Simulation summary

Al₂S₂Te (space group No. 109) by DFT (r2SCAN) → unit cell volume 513.4 Å³, number of atoms in the cell 20, volume per atom 25.67 Å³
TbMn₂Fe (space group No. 166) by DFT (PBE) → unit cell volume (hexagonal axes, 36 atoms) 541.8 Å³
Ba₂ScTaO₆ (space group No. 25) by DFT (PBEsol) → unit cell volume 138.2 Å³, number of formula units Z 1
GaAl₂P₂As (space group No. 44) by GFN1-xTB (tight binding) → unit cell volume (Z = 2) 262.1 Å³